Calculated properties

When Ti5CuIn4 (P4/mmm, No. 123) is calculated with r²SCAN, the theoretical energy gap is 0.00 eV.